Computed values

We ran DFT (r2SCAN) on Sr2Hf7O16 in R-3 and found that its net magnetic moment μ is 0.00 μB/atom. When ZnMgTeSe in R3m, no. 160 is calculated with hybrid DFT (HSE06), the enthalpy of formation is -0.99 eV atom⁻¹. We ran r2SCAN+U on NiVO3 in P-1 (at 300 K) and found that its κ_lat (a axis) is 13 W m⁻¹ K⁻¹, its lattice thermal conductivity κl in the b direction is 12 W m⁻¹ K⁻¹ and its lattice part of the thermal conductivity along c is 12 W m⁻¹ K⁻¹. When In2GaAl3Sb6 in P31m is calculated with DFT-PBEsol, the lowest zone-center optical phonon frequency (negative if imaginary) is 36.79 cm^-1. We ran r2SCAN+D3(BJ) on a two-dimensional crystal of MoWS2Se2 in Pmc21, no. 26 (thickness 1 layer) and found that its surface ionisation energy is 5.67 eV. When Ir2VTi in Cmcm, no. 63 is calculated with DFT (r2SCAN), the enthalpy of formation is -0.80 eV atom⁻¹. When MoCrF5 in P21/c, no. 14 is calculated with r2SCAN+U shifted to the HSE06 gap, the long-wavelength limit of the optical refractive index n∞ is 1.54, the high-frequency dielectric constant is 2.37, the optical constant n at 589 nm is 1.56, the optical anisotropy Δn in the long-wavelength limit is 0.018, the birefringence at 589 nm is 0.019 and the Abbe no. is 48. When TiP2Se6 in R3, no. 146 is calculated with r2SCAN and r2SCAN+rVV10, the ε(0) is 12.4. When La7Co2Ga2 in Cmmm is calculated with DFT (r2SCAN), the lanthanum 5d density of states at the Fermi energy per eV per lanthanum atom is 0.86, the lanthanum 4f density of states at the Fermi energy per eV per lanthanum atom is 0.097, the cobalt 3d density of states at the Fermi energy per eV per cobalt atom is 0.29, the gallium 4s density of states at the Fermi energy per eV per gallium atom is 0.027 and the gallium 4p density of states at the Fermi energy per eV per gallium atom is 0.40. When the BaF2 (111) (fluorite structure)–Sb (0001) interface is calculated with r2SCAN+rVV10 with HSE06 band edges, the φBn is 4.20 eV. We ran GAM on Mg2Cr2O7 in C2/m (spins up-up-down) and found that its max. atomic spin moment ms is 1.112 μB and its E − E(FM start) is 0.040 meV per Cr atom. When Bi3Sb5Te2Se7S3 in P21/m, no. 11 is calculated with r2SCAN+rVV10, the enthalpy of formation is -0.29 eV atom⁻¹. We ran DFT (r2SCAN) on Nb5Ta2 in C2/m, no. 12 and found that its elastic stiffness constant C46 is -11.0 GPa. We ran r2SCAN+rVV10 and r2SCAN on cesium monoantimonide (CsSb) in P212121, no. 19 and found that its longitudinal piezoelectric e constant maximised over direction is 0.08 C/m², its piezoelectric coefficient d33 maximized over crystal orientation is 5.2 pC/N, its highest piezoelectric d constant for shear deformation is 19.6 pC/N, its abs(dh) is 0.0 pC/N, its maximum longitudinal g coefficient is 58.9 mV m/N and its highest thickness coupling coefficient k_t² is 0.4 %. When BSiSbN4 in R3, no. 146 is calculated with DFT (LDA), the calculated Eg is 2.55 eV. We ran PET-OMat-S (machine-learned potential) on Pb3STe2 in P-3m1, no. 164 and found that its cell volume per atom is 32.4 Å³ per atom.